Simulation summary

Within GGA-PBEsol, Sc3P2S [Immm] is found to have a volume of the conventional unit cell of 213.0 Å³ and a number of atoms in the cell of 12.